Computed values

crystal	space group	method	result
Bi2MgInO6	R3	DFT-r2SCAN	electron eff. mass (ab plane) 1.4 m_e; effective electron mass in the c direction 3.8 m_e
Ga2Po5	I4/m	r²SCAN+rVV10	electron eff. mass (ab plane) 0.16 m_e; effective electron mass in the c direction 0.14 m_e
Bi4V2O11	Cm	DFT-r2SCAN	effective mass of electrons at an angle of 10° to [101] 1.9 m_e; effective mass of electrons at an angle of 10° to [10−1] 3.1 m_e; electron effective mass along the b axis 5.0 m_e
Cu2CdSnSe2S2	C2	DFT-r2SCAN	electron effective mass m* along a direction tilted 5° from the reciprocal axis a* 0.053 m_e; electron effective mass in a direction tilted 5 degrees from the c axis 0.062 m_e; electron effective mass along the b axis 0.063 m_e
TlAgPuCl5	C2/c	r²SCAN+rVV10	effective electron mass in the c direction 8.7 m_e
Ca2ZnGe2O7	P-421m	DFT-r2SCAN	electron eff. mass (ab plane) 0.43 m_e; effective electron mass in the c direction 0.43 m_e
La2MgCrO6	C2/m	r²SCAN+U	electron effective mass along the b axis 1.1 m_e; effective electron mass in the c direction 2.8 m_e
CeZnSbN	P4/nmm	DFT-r2SCAN	electron eff. mass (ab plane) 7.5 m_e; effective electron mass in the c direction 5.1 m_e
Cs2K2OCl2	I4/mmm	r²SCAN+rVV10	electron eff. mass (ab plane) 0.44 m_e; effective electron mass in the c direction 0.53 m_e
Ce2PuN4	Pbam	DFT-r2SCAN	effective electron mass in the c direction 2.8 m_e; electron mass parallel to the a-axis 14 m_e; electron effective mass along the b axis 49 m_e
CrGeMoO6	P42nm	r²SCAN+U	electron eff. mass (ab plane) 1.9 m_e; effective electron mass in the c direction 34 m_e
Li5GeP3	P21/c	DFT-r2SCAN	electron effective mass at 4° from the normal to the ab plane 0.57 m_e; electron effective mass along the b axis 1.1 m_e; me* (4° from [100]) 1.3 m_e
C7H4O3Pb	P21/c	r²SCAN+rVV10	electron effective mass along the b axis 1.1 m_e; electron effective mass m* along a direction tilted 6° from the reciprocal axis a* 2.1 m_e; electron effective mass in a direction tilted 6 degrees from the c axis 3.2 m_e
K2PuCl5	Pnma	r²SCAN+rVV10	electron effective mass along the b axis 2.6 m_e
LaMgGeBr	R-3m	r²SCAN+rVV10	electron eff. mass (ab plane) 0.58 m_e; effective electron mass in the c direction 0.67 m_e
Rb2KHg2Cl7	I4/mmm	r²SCAN+rVV10	electron eff. mass (ab plane) 0.32 m_e; effective electron mass in the c direction 1.6 m_e
columbite-type MnTa2O6	-	r²SCAN+U	effective electron mass in the c direction 1.9 m_e; electron effective mass along the b axis 2.7 m_e; electron mass parallel to the a-axis 17 m_e
Na3Mn2PuO6	C2/m	r²SCAN+U	electron effective mass along the b axis 23 m_e; electron mass parallel to the a-axis 48 m_e
LiAlMo2O8	P-1	DFT-r2SCAN	effective mass of electrons at an angle of 17° to [11−1] 5.8 m_e; effective mass of electrons at an angle of 9° to [111] 10 m_e; effective mass of electrons at an angle of 11° to [1−10] 41 m_e
ZnBe2S3	Fdd2	DFT-r2SCAN	electron effective mass along the b axis 0.31 m_e; electron mass parallel to the a-axis 0.34 m_e; effective electron mass in the c direction 0.79 m_e
huttonite (ThSiO4)	-	DFT-r2SCAN	electron effective mass in a direction tilted 11 degrees from the c axis 6.7 m_e; electron effective mass m* along a direction tilted 11° from the reciprocal axis a* 7.4 m_e; electron effective mass along the b axis 10 m_e
BaP3	C2/m	r²SCAN+rVV10	electron effective mass along the b axis 0.28 m_e; electron effective mass in a direction tilted 5 degrees from the c axis 0.53 m_e; electron effective mass m* along a direction tilted 5° from the reciprocal axis a* 1.1 m_e
Yb(SeO3)F	P-1	DFT-r2SCAN	effective mass of electrons at an angle of 18° to [1−10] 18 m_e; effective mass of electrons at an angle of 20° to [110] 20 m_e; electron effective mass at 20° from the normal to the ab plane 26 m_e
Na3Li2AtO6	C2/m	DFT-r2SCAN	effective mass of electrons at an angle of 16° to [101] 0.65 m_e; electron effective mass along the b axis 0.70 m_e; effective mass of electrons at an angle of 14° to [10−1] 0.79 m_e